DFT results

Formula & Symmetry & System & Method & Frequency below which heat is carried (50%) [cm-1] & Frequency below which heat is carried (90%) [cm-1] \\
\hline
CaVO2 & R-3m & at 600 K & r2SCAN+U & 137 & 274 \\